GGA-PBEsol predicts that BaIn2Pb2 (space group I4/mmm) has a unit cell volume (Z = 2) of 328.1 Å³.
PET-OMat-S (machine-learned potential) gives In3BP3Sb (space group P3m1) a unit cell volume (Z = 1) of 196.4 Å³.
GGA-PBEsol predicts that CaTi4O8 (space group R-3m) has a unit cell volume (hexagonal axes) of 498.4 Å³ and a number of formula units Z of 3.
rev-vdW-DF2 predicts that HfZrSe4I4 (space group P1) has a unit cell volume of 317.0 Å³ and a number of formula units Z of 1.
GGA-PBEsol gives HfNb4N5 (space group I4/m) a unit cell volume (Z = 2) of 215.1 Å³.
GGA-PBEsol predicts that Ta2NbW5 (space group Cmmm) has a unit cell volume (32 atoms) of 520.5 Å³ and a volume per atom of 16.26 Å³.
r²SCAN predicts that Zr3Hf2AlC2 (space group P3m1) has a unit cell volume of 141.8 Å³, a number of atoms in the cell of 8 and a volume per atom of 17.72 Å³.
r²SCAN gives Ni3In2Sb (space group P6/mmm) a unit cell volume (Z = 1) of 102.2 Å³ and a volume per atom of 17.03 Å³.
r²SCAN+SOC predicts that Pb3ZnSe4 (space group P4/mmm) has a unit cell volume (8 atoms) of 218.1 Å³ and a volume per atom of 27.26 Å³.
r²SCAN predicts that SiO2 (space group I-43m) has a unit cell volume of 675.0 Å³, a number of formula units Z of 12 and a volume per atom of 18.75 Å³.
r²SCAN predicts that Cr3CoNiSiC (space group F-43m) has a unit cell volume of 1207 Å³, a number of atoms in the cell of 112 and a volume per atom of 10.78 Å³.
vdW-DF2 predicts that MgTeSe4 (space group P2/c) has a unit cell volume of 363.9 Å³ and a number of formula units Z of 2.
HSE predicts that Y5GaTe5 (space group C2/m) has a unit cell volume (22 atoms) of 687.7 Å³.
optB86b-vdW predicts that YPo (space group Fm-3m) has a unit cell volume (8 atoms) of 248.9 Å³.
r²SCAN gives WON (space group P21/c) a unit cell volume (12 atoms) of 134.2 Å³ and a volume per atom of 11.18 Å³.
BEEF-vdW gives Ba2AuS2Br (space group R-3m) a unit cell volume (hexagonal axes, 18 atoms) of 712.5 Å³.
SevenNet-0 (machine-learned potential) predicts that Ca2CoNaN (space group P4/mmm) has a unit cell volume (Z = 1) of 99.94 Å³.
MACE-MPA-0 (machine-learned potential) predicts that Si (space group Ia-3) has a unit cell volume (16 atoms) of 294.6 Å³ and a volume per atom of 18.41 Å³.
SevenNet-0 (machine-learned potential) gives Hf4CuGaC2 (space group P-6m2) a unit cell volume of 129.9 Å³ and a number of formula units Z of 1.
vdW-DF-cx gives Sc2GeHfO7 (space group Cm) a unit cell volume of 296.8 Å³ and a number of atoms in the cell of 22.
AM05 gives Ce3GaN (space group Pm-3m) a unit cell volume of 107.8 Å³, a number of atoms in the cell of 5 and a volume per atom of 21.57 Å³.
r²SCAN gives Lu3Ni8Al (space group P63/mmc) a unit cell volume of 333.6 Å³ and a number of atoms in the cell of 24.
PBEsol+D3(BJ) predicts that BiSbSeTe2 (space group C2/m) has a unit cell volume of 599.1 Å³ and a number of formula units Z of 4.
r²SCAN predicts that YbHgSn (space group P63mc) has a unit cell volume of 154.3 Å³, a number of atoms in the cell of 6 and a volume per atom of 25.71 Å³.
GGA-PBEsol predicts that MgZn3O4 (space group R3m) has a unit cell volume (hexagonal axes, 24 atoms) of 284.4 Å³.
r²SCANh gives orthorhombic Sr2Ge a unit cell volume (12 atoms) of 404.2 Å³.
r²SCAN predicts that Cs2RbHgF5 (space group P4mm) has a unit cell volume of 208.5 Å³, a number of formula units Z of 1 and a volume per atom of 23.17 Å³.
GGA-PBEsol predicts that TlBPAs (space group R3m) has a unit cell volume (hexagonal axes) of 236.6 Å³, a number of formula units Z of 3 and a volume per atom of 19.71 Å³.
AM05 gives InGa2Al3Sb6 (space group P3m1) a unit cell volume of 361.5 Å³ and a number of atoms in the cell of 12.
r²SCAN gives Cs2NaOsO6 (space group Fmm2) a unit cell volume (Z = 4) of 679.6 Å³ and a volume per atom of 16.99 Å³.
SevenNet-l3i5 (machine-learned potential) gives Ca2TiPbO6 (space group Amm2) a unit cell volume of 286.3 Å³ and a number of atoms in the cell of 20.
DFT-LDA predicts that Li2TaNbO6 (space group C2) has a unit cell volume of 228.2 Å³ and a number of atoms in the cell of 20.